Sr3Ni4Zn4 [I-43m, #217] | r²SCAN | V_zz(Sr) -9.20 ×10²¹ V/m² | Sr quadrupolar asymmetry parameter η_Q 0.00 | magnitude of C_Q(Sr) 67.8 MHz | highest zero-field quadrupole resonance frequency of the Sr nuclei 11.3 MHz | V_zz(Ni) -1.21 ×10²¹ V/m² | Ni quadrupolar asymmetry parameter η_Q 0.00
La2C [R-3m, #166] | r2SCAN+rVV10 | ρλ product along the least favorable axis 33.7 ×10⁻¹⁶ Ω m²
KAg2SbSe4 [I-42m, #121] | r2SCAN+rVV10 shifted to the HSE06 gap | refractive index perpendicular to the c axis at 589 nm 3.85 | real part of the refractive index for E ∥ c at 589 nm 2.83
CdC2Br2 [P-3m1, #164] | r2SCAN+D4 | magnetization M 0.00 μB per atom
AlN (aluminum nitride) [R3m, #160] | r²SCAN | effective mass of electrons 0.48 m_0
TiSn3O8 [Immm], Al on Sn's site, site 2b at 0 0.5 0.5, in the growth that favours it most | r2SCAN with HSE06 band edges | formation energy in the +1 charge state with the Fermi level at the valence band maximum 1.86 eV | formation energy in the -1 charge state with the Fermi level at the valence band maximum 2.61 eV
AgPdP2O7 [C2, #5] | r²SCAN | E_above_hull 40 meV atom⁻¹ | crystal binding energy relative to isolated atoms 4.64 eV atom⁻¹ | mass density 4.86 g/cm^3
ordered Mg0.5Cd0.5SiSbP [C2, #5] | HLE16 (remark: doubtful) | mean clamped-ion dielectric constant 9.617 | zero-frequency electronic refractive index (directional average) 3.101
MgTiF6 (magnesium hexafluorotitanate) [R-3, #148], p-type transport | HSE06 + spin-orbit coupling (remark: The holes are so heavy that they may hop rather than move in bands, which the calculation assumes) | S at carrier concentration 1e+18 cm⁻³ and T = 600 K 893 uV/K | S at carrier concentration 1e+19 cm⁻³ and T = 600 K 695 uV/K | S at carrier concentration 1e+20 cm⁻³ and T = 600 K 497 uV/K | S at carrier concentration 1e+21 cm⁻³ and T = 600 K 298 uV/K
InGeS [R-3m, #166] | rVV10 | C44 13.24 GPa | Hill-averaged Poisson ratio 0.275
LiNiO2 (lithium nickel oxide) [P21/c, #14] | GGA-PBEsol | magnetization M 0.25 μB per atom
SnSi13 [Imm2], B substituting for Si (site 1 of 7), 1 in 26 | GGA-PBEsol | ΔE_sub 0.77 eV
Na2NpGeO6 [P42/m, #84] | HSE | calculated minimum direct band gap 4.01 eV
Cu2PbS2Te [Imm2, #44], under 0.5 GPa pressure | GGA-PBEsol | d_max from Cu to its first coordination shell 2.217 Å | ΔV/V_0 -0.792 %
Sc2Te3 (scandium(III) telluride) [P21/m, #11], mobile electrons | HSE06 + spin-orbit coupling | S at carrier concentration 1e+18 cm⁻³ and T = 600 K -517 uV/K | S at carrier concentration 1e+19 cm⁻³ and T = 600 K -464 uV/K | S at carrier concentration 1e+20 cm⁻³ and T = 600 K -272 uV/K | S at carrier concentration 1e+21 cm⁻³ and T = 600 K -95 uV/K
InGaO3 [R-3, #148] | r²SCAN | average linear coefficient of thermal expansion (CTE) at 1000 K 8.8 ×10⁻⁶ K⁻¹ | average linear coefficient of thermal expansion (CTE) at 1300 K 8.9 ×10⁻⁶ K⁻¹
InOsO4 [P21/c, #14] | r2SCAN shifted to the HSE06 gap | long-wavelength refractive index 2.71 | ε_∞ 7.34 | 589 nm refractive index 3.31 | static electronic birefringence 0.348 | double refraction for 589 nm light 0.773 | direct absorption edge (α = 1 μm⁻¹) 1.80 eV
(100) ordered In0.75Ga0.25P surface [P-43m, #215], terminated by a half layer of In over 2 P | r²SCAN | half the trace of the surface stress tensor (tensile positive) 0.2 N/m
Sc3AsS2 [P-3m1, #164] | GGA-PBEsol | ρ_0λ within the basal plane 11.89 10⁻¹⁶ Ω m² | ρλ along the c-axis 16.91 10⁻¹⁶ Ω m² | Hill-averaged Poisson ratio 0.255 | longitudinal sound velocity v_l (polycrystalline) 6.576 km/s | v_t (polycrystal) 3.772 km/s | Debye temperature from elastic constants 476.5 K
AgZn2AlS4 [I-42m, #121] | r²SCAN | incompressibility 75 GPa
BiCmV2O8 [I-4m2, #119] | r²SCAN | hole effective density of states (Nv) at 300 K 3e+20 per cm³ | ΔE to next VB (same spin) 0.02 eV | absolute energy difference between the majority- and minority-spin VBMs 0.49 eV
Rb2SiTe3 [P-1, #2] | r2SCAN+rVV10 | E_above_hull 8 meV atom⁻¹ | crystal binding energy relative to isolated atoms 3.12 eV atom⁻¹ | mass density 4.02 g/cm^3 | formation energy with SOC -0.788 eV atom⁻¹
WCl4 [C2/m], neutral Cl vacancy (site 2 of 3), 40-atom cell | rVV10 | net spin magnetic moment per cell 1 μB | largest atomic spin magnetic moment 0.223 μB
HfSe2 (hafnium diselenide) [R-3m, #166] | PET-MAD-S 1.6+D3(BJ) (machine-learned potential) | C44 6.32 GPa | Hill-averaged Poisson ratio 0.256